Task: estimate the RPBE result for BeNi in Pm-3m.
Answer: unit-cell volume (Z = 1) 18.32 Å³ and volume per atom 9.160 Å³